With r²SCAN+rVV10 and HSE06, we obtain for VAgP2Se6 (P1, triclinic) an ε(0) of 10.2.
Calculations on RhAsTe (P2_13, cubic) with r2SCAN yield an ε(0) of 26.8.
With r2SCAN, we obtain for Fe3Mg4Ca4H22 (P-43m, cubic) an ε(0) of 14.5.
Calculations on MgCd3Te4 (I-42m) with r²SCAN and r²SCAN+rVV10 yield an ε(0) of 9.5.
With r2SCAN, we obtain for SnLa2BaO6 (R3, rhombohedral) an ε(0) of 18.3.
With PBEsol, we obtain for MoHgO4 (C2/c, monoclinic) (biaxially strained by +2.4% in the (100) plane, cell otherwise fixed) an ε(0) of 12.7.
With PBEsol, we obtain for AgBa2RbBr6 (R3, rhombohedral) an ε(0) of 7.3.
With PBEsol, we obtain for ordered In0.25Al0.75P (Amm2, orthorhombic) (biaxially strained by -2% in the (100) plane) (remark: doubtful) an ε(0) of 11.1.
Calculations on Mg4Al3GaAs4O4 (P1) with PBEsol (remark: doubtful) yield an ε(0) of 13.5.
With PBEsol, we obtain for CsIF (I4/mmm, tetragonal) an ε(0) of 10.5.
Calculations on Ta2O5 (C2/m, monoclinic) (biaxially strained by -2% in the (100) plane) with r2SCAN yield an ε(0) of 25.6. In experiments on unstrained Ta2O5 (phase not stated), the static permittivity is 25 (298 K, approximate).
Calculations on MnCs2F6 (Fm-3m, cubic) with r²SCAN+U and HSE06 yield an ε(0) of 5.0.
Calculations on Al12CaSi4O27 (P-3, trigonal) with r2SCAN yield an ε(0) of 11.5.
With PBEsol, we obtain for LiAgZnBr4 (I-4) an ε(0) of 5.8.
Calculations on Mo2CaBa3O9 (C2, monoclinic) with r²SCAN+U and HSE06 yield an ε(0) of 30.2.
Calculations on MoHf2O6 (P-1, triclinic) with r²SCAN+U and HSE06 yield an ε(0) of 20.1.
With PBEsol, we obtain for RbNaSb2S4 (C2) an ε(0) of 26.2.
Calculations on LiSrSb (Pnma) with r²SCAN and r²SCAN+rVV10 yield an ε(0) of 16.2.
With r²SCAN and r²SCAN+rVV10, we obtain for LaKS2 (R-3m, rhombohedral) an ε(0) of 11.6.
With r²SCAN+D3(BJ)-ATM, we obtain for YFrSe2 (R-3m, rhombohedral) an ε(0) of 11.8.
With r2SCAN, we obtain for Al2CaSiO6 (Cc, monoclinic) an ε(0) of 8.9.
Calculations on CrSc2TeO8 (Cmmm, orthorhombic) with r²SCAN and HSE06 yield an ε(0) of 21.9.
With r2SCAN, we obtain for TiO2 (I-42d, tetragonal) an ε(0) of 9.8. Experimentally, TiO2 (phase not stated) has a static permittivity of 100 (same at 1 MHz).
With r2SCAN, we obtain for BaPt4As6 (C2/c) an ε(0) of 24.8.
Calculations on Ba2Ga2SiO7 (P21) with r2SCAN yield an ε(0) of 8.6.
With r²SCAN and r²SCAN+rVV10, we obtain for In2SrSe2S2 (Cccm, orthorhombic) an ε(0) of 10.2.
Calculations on KF·2H2O (Pmc2_1, orthorhombic) with r²SCAN and r²SCAN+rVV10 yield an ε(0) of 4.0.
Calculations on Al2AuCuO4 (P-6m2, hexagonal) with r2SCAN yield an ε(0) of 10.5.
Calculations on WInO4 (Cmmm, orthorhombic) with r²SCAN+U and HSE06 yield an ε(0) of 24.4.
With PBEsol, we obtain for BiAgFr2Br2Cl4 (I4/mmm, tetragonal) an ε(0) of 13.5.
With PBEsol, we obtain for Be4CsAs3 (P4/mmm, tetragonal) (remark: doubtful) an ε(0) of 15.8.
Calculations on Ba2PCl (R-3m, rhombohedral) with PBEsol (remark: doubtful) yield an ε(0) of 16.9.